{"formula": "stibnite Sb2S3", "sg": "Pnma", "case": "Cr_Sb center, crystallographic site 4c, frac. coords. [0.35, 0.25, 0.96]", "xc": "r2SCAN+rVV10 with HSE06 band edges", "zero-phonon line (ZPL) for hole capture at q = -1 [eV]": 1.37, "Franck–Condon shift for hole capture at charge -1 [eV]": 0.52, "mean phonon energy of the q → q + 1 hole-capture transition with q = -1 [meV]": 28, "Huang–Rhys factor (lower bound) for hole capture in the -1 charge state": 18.7, "classical barrier for nonradiative hole capture in charge state -1 [eV]": 0.34, "peak emission energy E_em for hole capture at charge -1 (if radiative) [eV]": 0.85}
{"formula": "HfMgTi2Sb2", "sg": "I4mm", "xc": "mTASK", "remark": "doubtful: the average over energy may be far from the value at the Fermi level itself, and can even change the other way", "DOS near E_F (about ±0.2 eV) [states/eV per atom]": 0.702}